Simulation summary

## Fe2CoAl in No. 71
DFT (PBEsol) results
average transport spin polarization P (phonon scattering only): 57 %
maximum spin polarization of the phonon-limited current over all directions: 83 %
absolute value of the average spin polarisation of the phonon-limited current: 57 %
phonon contribution to the resistivity at room temperature along the best-conducting axis: 9.82 μΩ-cm

## BiMn(AsO4)2 in No. 119
DFT (r2SCAN) results
paramagnetic Curie temperature θp: 146 K